Simulation summary

Q: What does DFT-r2SCAN give for Cu$_3$MnSe$_4$ (P$\bar{4}$3m)?
A: The isochoric heat capacity (50 K) is 69.6 J/(mol K), the isochoric heat capacity (100 K) is 134.4 J/(mol K), the isochoric heat capacity (200 K) is 177.6 J/(mol K), the isochoric heat capacity (298 K) is 189.6 J/(mol K), the isochoric heat capacity (600 K) is 196.8 J/(mol K) and the isochoric heat capacity (1000 K) is 198.4 J/(mol K).

Q: What does DFT-r2SCAN give for MgAg$_2$Al (P4/mmm)?
A: The energy above hull is 28 meV/atom, the cohesive energy is 2.89 eV/atom, the states at Fermi level is 0.21 per eV per atom, the unenhanced Sommerfeld coefficient is 1.96 mJ/(mol K²) and the density is 6.59 g/cm³.

Task: estimate the DFT-r2SCAN result for Ba2SrTeO6 (C2/m).
Answer: vibrational entropy (50 K) 30 J/(mol K), vibrational entropy (100 K) 88 J/(mol K), vibrational entropy (200 K) 186 J/(mol K), vibrational entropy (298 K) 261 J/(mol K), vibrational entropy (600 K) 416 J/(mol K) and vibrational entropy (1000 K) 538 J/(mol K)

Task: estimate the PBEsol+DMFT result for Fe$_3$Ir (P6$_3$/mmc) (+3% (0001) biaxial strain).
Answer: electronic heat capacity coefficient γ 19.316 mJ/(mol K²)

Task: estimate the PBEsol+DMFT result for a (11$\bar{2}$0) slab of NbAu$_2$ (P6/mmm) (4.6 Å thick).
Answer: electronic heat capacity coefficient γ 11.607 mJ/(mol K²)

Task: estimate the DFT-r2SCAN result for Ti$_5$V (Amm2).
Answer: energy above hull 47 meV/atom, cohesive energy 4.64 eV/atom, states at Fermi level 0.95 per eV per atom, unenhanced Sommerfeld coefficient 13.50 mJ/(mol K²) and density 4.72 g/cm³

Task: estimate the PBEsol+DMFT result for Cr$_3$Ge (Pm$\bar{3}$m).
Answer: electronic heat capacity coefficient γ 23.924 mJ/(mol K²)

Task: estimate the DFT-r2SCAN result for BaAu6Ge3 (R3).
Answer: energy above hull 119 meV/atom, cohesive energy 3.61 eV/atom, states at Fermi level 0.44 per eV per atom, unenhanced Sommerfeld coefficient 10.5 mJ/(mol K²), density 11.52 g/cm³ and formation energy with spin-orbit coupling -0.191 eV/atom

Q: What does DFT-r2SCAN give for Ni$_6$AlSi (P4/mmm)?
A: The energy above hull is 42 meV/atom, the cohesive energy is 4.91 eV/atom, the states at Fermi level is 0.63 per eV per atom, the unenhanced Sommerfeld coefficient is 11.84 mJ/(mol K²) and the density is 7.88 g/cm³.

Q: What does DFT-r2SCAN give for Hf3RhIrCuAl3 (P-6)?
A: The energy above hull is 8 meV/atom, the cohesive energy is 5.94 eV/atom, the states at Fermi level is 0.24 per eV per atom, the unenhanced Sommerfeld coefficient is 5.04 mJ/(mol K²), the density is 10.82 g/cm³ and the formation energy with spin-orbit coupling is -0.795 eV/atom.

Task: estimate the DFT-r2SCAN result for Mg3IrPd2 (P4/mmm).
Answer: energy above hull 9 meV/atom, cohesive energy 4.02 eV/atom, states at Fermi level 0.28 per eV per atom, unenhanced Sommerfeld coefficient 3.96 mJ/(mol K²), density 8.64 g/cm³ and formation energy with spin-orbit coupling -0.598 eV/atom

Task: estimate the PBEsol+DMFT result for HfZrNi$_2$Si$_4$ (P4mm).
Answer: electronic heat capacity coefficient γ 10.720 mJ/(mol K²)

Task: estimate the DFT-r2SCAN result for Zr$_5$Se$_4$ (I4/m).
Answer: energy above hull 107 meV/atom, cohesive energy 5.57 eV/atom, states at Fermi level 0.64 per eV per atom, unenhanced Sommerfeld coefficient 13.50 mJ/(mol K²) and density 6.41 g/cm³

Task: estimate the DFT-r2SCAN result for NbGaSb (P4/nmm).
Answer: energy above hull 40 meV/atom, cohesive energy 4.25 eV/atom, states at Fermi level 0.44 per eV per atom, unenhanced Sommerfeld coefficient 3.09 mJ/(mol K²), density 8.16 g/cm³ and formation energy with spin-orbit coupling -0.308 eV/atom

Task: estimate the DFT-r2SCAN result for Fe$_{14}$CoSi (Cmmm).
Answer: energy above hull 14 meV/atom, cohesive energy 4.76 eV/atom, states at Fermi level 0.52 per eV per atom, unenhanced Sommerfeld coefficient 19.8 mJ/(mol K²) and density 7.78 g/cm³

Q: What does PBEsol+DMFT give for the (100) surface of Pd4Sn (Fdd2) (4.8 Å film)?
A: The electronic heat capacity coefficient γ is 7.145 mJ/(mol K²).

Q: What does DFT-r2SCAN give for Hf4O (Cmce)?
A: The energy above hull is 8 meV/atom, the cohesive energy is 6.83 eV/atom, the states at Fermi level is 0.43 per eV per atom, the unenhanced Sommerfeld coefficient is 5.10 mJ/(mol K²), the density is 13.29 g/cm³ and the formation energy with spin-orbit coupling is -1.176 eV/atom.

Q: What does DFT-r2SCAN give for CaRhGa$_3$ (I4mm)?
A: The energy above hull is 76 meV/atom, the cohesive energy is 3.80 eV/atom, the states at Fermi level is 0.51 per eV per atom, the unenhanced Sommerfeld coefficient is 6.05 mJ/(mol K²) and the density is 6.14 g/cm³.

Q: What does r2SCAN, harmonic give for RuPdAs$_6$ (Pn$\bar{3}$)?
A: The ratio of the lowest phonon gap's upper edge to its lower (1 if there is no gap) by r2SCAN is 1, the zero-point energy by r2SCAN is 36.0 meV per atom and the vibrational entropy at 298 K by r2SCAN is 233.6 J/(mol K).

Q: What does DFT-r2SCAN give for V2Ni9Al (P4/mmm)?
A: The energy above hull is 24 meV/atom, the cohesive energy is 4.85 eV/atom, the states at Fermi level is 0.70 per eV per atom, the unenhanced Sommerfeld coefficient is 19.9 mJ/(mol K²) and the density is 8.34 g/cm³.

Task: estimate the DFT-r2SCAN result for V$_2$Ga (I4/mmm).
Answer: energy above hull 35 meV/atom, cohesive energy 4.31 eV/atom, states at Fermi level 1.11 per eV per atom, unenhanced Sommerfeld coefficient 7.86 mJ/(mol K²) and density 6.81 g/cm³

Task: estimate the DFT-r2SCAN result for Ta$_4$IrC$_2$ (Cmcm).
Answer: energy above hull 62 meV/atom, cohesive energy 8.39 eV/atom, states at Fermi level 0.50 per eV per atom, unenhanced Sommerfeld coefficient 8.26 mJ/(mol K²), density 16.05 g/cm³ and formation energy with spin-orbit coupling -0.654 eV/atom

Task: estimate the DFT-r2SCAN result for V4W3Ru2 (P-3m1).
Answer: energy above hull 59 meV/atom, cohesive energy 6.32 eV/atom, states at Fermi level 0.59 per eV per atom, unenhanced Sommerfeld coefficient 12.60 mJ/(mol K²), density 12.51 g/cm³ and formation energy with spin-orbit coupling -0.181 eV/atom

Task: estimate the DFT-r2SCAN result for BaSrPd$_2$Ga$_2$ (P$\bar{3}$m1).
Answer: energy above hull 55 meV/atom, cohesive energy 3.61 eV/atom, states at Fermi level 0.64 per eV per atom, unenhanced Sommerfeld coefficient 9.06 mJ/(mol K²) and density 6.19 g/cm³